Q: What does r²SCAN give for BaAg4Ge (space group Cmcm, no. 63)?
A: The size of the Ge NMR quadrupolar coupling C_Q is 22.5 MHz and the highest-frequency Ge NQR line is 3.72 MHz.

Q: What does r2SCAN with spin–orbit coupling give for HgCd2SeS2 (space group Cmc21, no. 36) (remark: The undoped crystal's own electrons and holes change the coefficient by 10 μV/K or more up to 10¹⁸ per cm³ at 900 K, and the second set's often at heavier doping and lower temperature too. Those values hang on the gap, and on giving electrons and holes the same relaxation time. r2SCAN usually makes a gap too narrow. HSE06 gives these bands a gap of 1.34 eV)?
A: The thermoelectric power of the undoped crystal parallel to the a axis at 600 K is -559 μV/K, the thermoelectric power of the undoped crystal parallel to the a axis at 900 K is -371 μV/K, the undoped b-axis Seebeck coefficient at 600 K is -560 μV/K, the undoped b-axis Seebeck coefficient at 900 K is -366 μV/K, the Seebeck tensor component S_cc at 600 K without doping is -593 μV/K and the Seebeck tensor component S_cc at 900 K without doping is -383 μV/K.

Q: What does r2SCAN+rVV10 give for amorphous TiO2-Nb2O5 (molar ratio 82.4:17.6) (remark: a learned potential made the glass)?
A: The material density is 4.046 g/cm^3, the E-modulus is 99.868 GPa, the average coordination number of the cations is 5.548, the average bond distance is 1.943 Å and the energy of formation is -3.129 eV per atom.

Task: estimate the r²SCAN result for YFe2Ge2 (space group I4/mmm).
Answer: interband part of Im ε(ω) at a photon energy of 0.5 eV 27, interband part of Im ε(ω) at a photon energy of 0.75 eV 27, interband part of Im ε(ω) at a photon energy of 1 eV 28, interband part of Im ε(ω) at a photon energy of 1.25 eV 26, interband part of Im ε(ω) at a photon energy of 1.5 eV 24 and interband part of Im ε(ω) at a photon energy of 2 eV 15

Task: estimate the r²SCAN result for NbCoGa (space group P-62m, no. 189).
Answer: interband part of Im ε(ω) at a photon energy of 0.5 eV 17, interband part of Im ε(ω) at a photon energy of 0.75 eV 22, interband part of Im ε(ω) at a photon energy of 1 eV 22, interband part of Im ε(ω) at a photon energy of 1.25 eV 33, interband part of Im ε(ω) at a photon energy of 1.5 eV 33 and interband part of Im ε(ω) at a photon energy of 2 eV 32

Q: What does HSE06 with spin–orbit coupling give for electron carriers in spinel zirconium(IV) nitride?
A: The thermoelectric power (TEP) at 300 K with doping of 1e+18 per cubic centimetre is -424 μV/K, the thermoelectric power (TEP) at 300 K with doping of 1e+19 per cubic centimetre is -231 μV/K and the thermoelectric power (TEP) at 300 K with doping of 1e+20 per cubic centimetre is -82 μV/K.

Q: What does a dielectric-dependent hybrid with spin–orbit coupling give for the Sr0.5Pb0.5Sn0.5Ti0.5O3/BaGe0.25Sn0.75O3 interface, strained to KNbO3 (001)?
A: The valence band offset ΔE_v (positive if lower in BaGe0.25Sn0.75O3) is 0.976 eV, the calculated E_g(Sr0.5Pb0.5Sn0.5Ti0.5O3) is 3.814 eV and the calculated E_g(BaGe0.25Sn0.75O3) is 2.924 eV.

Q: What does r²SCAN give for La3AuSnS7 (space group P63, no. 173) (remark: without LO-TO splitting)?
A: The highest-frequency Γ mode without LO–TO splitting is 387 cm⁻¹.